Computed values

compound	symmetry	method	remark	magnetic moment per formula unit [μB]
SnFeTh$_2$N$_2$As$_2$	P$\bar{4}$m2	rSCAN	another spin order may be lower	2.11
TcW$_2$Ta	F$\bar{4}$3m	r²SCAN	-	0.00
Ga$_{16}$Co$_3$Y$_4$	P4/mmm	r²SCAN	-	0.00
Mn2Fe2Ni3	R3m	r²SCAN	another spin order may be lower	13.46
Fe2C	I4/mcm	OFR2	another spin order may be lower	3.90
AlTc	P4/nmm	r²SCAN	-	0.00
TiZr$_3$N$_4$	I4/mmm	r²SCAN	-	0.00
WV$_2$Si$_6$	C222	r²SCAN	-	0.00
Ga$_{20}$Y$_{11}$AsO$_{48}$	P1	r2SCANh	-	0.00
Ti$_2$MnCl$_6$	P$\bar{3}$1m	r2SCAN+U	-	0.00
ReNa$_3$F$_8$	I4/mmm	r²SCAN	-	0.00
Pt$_7$Cr	P$\bar{1}$	PBEsol	another spin order may be lower	1.53
ScSiTe$_3$	R$\bar{3}$	r²SCAN	-	0.00
InScNa$_2$O$_4$	R$\bar{3}$m	r2SCAN+rVV10	-	0.00
ZnAg$_2$GeTe$_4$	P3m1	HSE06+D3	-	0.00
TlScSe2	R-3m	r2SCAN+rVV10	-	0.00
FeTa$_2$B$_2$	P4/mbm	r²SCAN	-	0.00
AlNiFeTi	F$\bar{4}$3m	WC	-	0.43
Mg$_8$Sc$_2$Li	I4/mmm	r²SCAN	the magnetic order is undecided	1.39
Al$_6$Cu$_2$Ir$_3$Co$_3$	Pm	HSE06	another spin order may be lower	6.98
Ta2WH3	Cccm	r²SCAN	-	0.00
BaPb2Bi2	I4/mmm	r2SCAN+rVV10	-	0.00
titanium monofluoride	R$\bar{3}$m	r2SCAN+U+rVV10	-	0.00
K2Hg2Sb2Te5Se	Pmn21	r²SCAN	-	0.00
LiDySiO4	Pnma	r²SCAN	4f moments left out	0.00
strontium scandate	Cmcm	r²SCAN	-	0.00
Co$_2$Fe$_3$Y	P6/mmm	r²SCAN	-	10.83
Li4Ru7As6	Im-3m	PBE	-	4.18
half-Heusler MnPdSb	F-43m	r²SCAN	-	4.23
InPd$_2$Er	Fm$\bar{3}$m	r²SCAN	other calculations of this phase find no net moment	3.02
Fe2CoPt	Fm-3m	r2SCAN+rVV10	-	8.8
VSrO$_3$	R$\bar{3}$m	r²SCAN	-	0.00